Computed values

Compound, Symmetry, Case, Functional, Remark, Calculated band gap [eV], measured
Ba4AsCl5, "Immm, No. 71", -, HSE06, -, 2.24, -
K2Li2PtO4, C2/m, +0.5% uniaxial strain along [001], mBJ, -, 2.31, -
TiV2O3, "P-3m1, No. 164", -, HSE06, -, 1.02, -
CaYAl3O7, "P2_1, No. 4", -, HSE06, -, 5.97, -
Ba2PF, R-3m, -, HSE06, -, 1.74, -
Th2Zn17-type Sm2Fe15Al2, R-3m, -, r2SCAN, 4f levels left out, 0.00, -
FeCo2Ni, "I-4m2, No. 119", -, HSE12, -, 0.00, -
Al2B4As3P3, "Cm, No. 8", -, LDA, -, 0.00, -
MoRh8, "I4/mmm, No. 139", -2% equibiaxial strain in (001), PBEsol+DMFT, -, 0.00, -
Cs2K2Mg4SbAs3, I4mm, -, r2SCANh, -, 1.85, -
MgZrRuCu, "P4mm, No. 99", -, TM, -, 0.00, -
Mg3Cd3Se2Te4, P3m1, +1% biaxial strain in the (0001) plane, LDA, doubtful: the cell may not be fully relaxed, 0.82, -
antiperovskite La3InN, -, -, PBEsol, -, 0.00, -
Mg2CdSe3, Cc, -, HSE06, -, 2.84, -
Zn6As5, "R-3c, No. 167", -, HSE06, -, 0.00, -
HgAlSe2, I4/mcm, -, HSE06, -, 0.00, -
ordered PtS0.5Se0.5, "P-4m2, No. 115", "ε_[110] = -1%, uniaxial", HSE06, "doubtful: the k-points may have missed a band edge, or a crossing of bands", 1.43, -
Mg0.25Mn0.75V2O4, I41/a, random alloy, HSE06, -, 2.53, -
CuAg5Sn2, "Pm, No. 6", "ε_[001] = -1.5%, uniaxial", PBEsol, -, 0.00, -
KMgCl3, "P4/mbm, No. 127", -, GW (G₀W₀@r2SCAN), -, 8.07, -
Mg6SeTe5, "R3, No. 146", +2% equibiaxial strain in (10-10), BEEF-vdW, -, 2.07, -
Cs2AgScF6, "Fm-3m, No. 225", -, HSE06, -, 5.72, -
FeGaF5, "C2/m, No. 12", -, HSE06, -, 3.78, -
Li2InIrS4, "R-3m, No. 166", -, r2SCANh, -, 1.84, -
CaY2ScAs4, "P2/m, No. 10", -, r2SCAN, -, 0.00, -
Fr2KMoF6, Fm-3m, -, HSE06, -, 4.02, -
K3CeU3Se8, R-3m, -, HSE06, -, 0.00, -
PrPaC2, "R-3m, No. 166", -, HSE06, 4f levels left out, 0.00, -
Sr4Nb2O9, "P6_3/m, No. 176", -, r2SCANh, -, 5.26, -
Rb2Na2Mg3CdBi4, Fmm2, -, B1WC, -, 0.60, -
Na4AgF5, "Immm, No. 71", -, r2SCAN, -, 2.25, -
TlSe-type TlInSe2, -, -, GW (G₀W₀@r2SCAN), -, 1.55, band gap = 1.1 eV